Simulation summary

* GeIrS4 (C2/m): r2SCAN+rVV10 Ir–S nearest-neighbor distance 2.33 Å, Ge–S nearest-neighbor distance 2.38 Å
* Tl4FeF6 (P4/mnc): r2SCAN+U Fe–F nearest-neighbor distance 1.99 Å, Tl–F nearest-neighbor distance 2.62 Å
* MnSnS2 (R-3m): r²SCAN Mn–S nearest-neighbor distance 2.40 Å, Sn–S nearest-neighbor distance 2.77 Å
* LaMnAlGe2 (I-4m2): r²SCAN Al–Ge nearest-neighbor distance 2.58 Å, Mn–Ge nearest-neighbor distance 2.58 Å, La–Ge nearest-neighbor distance 3.23 Å
* YPt2Ga2 (P4/nmm): r²SCAN Pt–Ga nearest-neighbor distance 2.44 Å, Y–Pt nearest-neighbor distance 3.13 Å
* ScCo2B6 (Immm): r²SCAN nearest-neighbour spacing d(B–B) 1.69 Å, Co–B nearest-neighbor distance 1.99 Å, Sc–B nearest-neighbor distance 2.52 Å
* MgNi4Ge6 (I-42m): r²SCAN Ni–Ge nearest-neighbor distance 2.32 Å, Mg–Ni nearest-neighbor distance 2.79 Å
* Bi2CuAlS5 (Cmc21): r²SCAN Cu–S nearest-neighbor distance 2.19 Å, Al–S nearest-neighbor distance 2.40 Å, Bi–S nearest-neighbor distance 2.57 Å
* CuMnFeS4 (P4122): r²SCAN Cu–S nearest-neighbor distance 2.25 Å, Mn–S nearest-neighbor distance 2.35 Å, Fe–S nearest-neighbor distance 2.39 Å
* HfNb2Ru5B2 (Cmmm): r²SCAN Ru–B nearest-neighbor distance 2.19 Å, Nb–Ru nearest-neighbor distance 2.64 Å, Nb–B nearest-neighbor distance 2.69 Å, Hf–B nearest-neighbor distance 2.70 Å
* K3ErY2O6 (C2/m): r²SCAN Er–O nearest-neighbor distance 2.28 Å, Y–O nearest-neighbor distance 2.30 Å, K–O nearest-neighbor distance 2.77 Å
* Sr4MgIn (P4/mmm): r²SCAN Sr–In nearest-neighbor distance 3.51 Å, Sr–Mg nearest-neighbor distance 3.61 Å